[DFT (LDA)] BaPtO3 (Cmcm): volume of the unit cell (Z = 4) = 262.8 Å³, volume per atom = 13.14 Å³
[DFT-r2SCAN] RbKHgSb (P-6m2): volume of the conventional unit cell = 311.0 Å³, number of atoms in the cell = 8
[SevenNet-l3i5 (machine-learned potential)] HfSn2TiO8 (C2/m): cell volume = 292.5 Å³, number of formula units Z = 2
[DFT-r2SCAN] K2Ag3Br5 (C2/m): volume of the conventional unit cell = 583.8 Å³, number of formula units Z = 2
[PBE+U] GdTaO4 (P2/c): cell volume V = 156.0 Å³, number of atoms in the cell = 12, volume per atom = 13.00 Å³
[HSE12] TaCuZn2 (P4mm): volume of the conventional unit cell = 58.49 Å³, number of atoms in the cell = 4, volume per atom = 14.62 Å³
[DFT-r2SCAN] SrLaCuO4 (Cmmm): volume of the conventional unit cell = 369.0 Å³, number of atoms in the cell = 28
[r2SCAN+rVV10] Mn2ZrTe4 (C2/m): cell volume V (14 atoms) = 377.7 Å³, volume per atom = 26.98 Å³